Simulation summary

According to DFT-HSE06, C substituting for O (C_O) in orthorhombic AlLi5O4 (Pbca, #61) (Wyckoff 8c, x = 0.01, y = 0.51, z = 0.75) (remark: further charges may be stable) has a trap level Et − Ev (-1/-2) of 5.67 eV and a trap depth Ec − Et (-1/-2) of 0.96 eV. According to r2SCAN+U, orthorhombic GeV2O4F2(010) surface (Pnma, #62) (F-terminated, with VO beneath) has a surface relaxation Δz of the outer F atoms (relative to the slab center, outward positive) of 0.90 Å.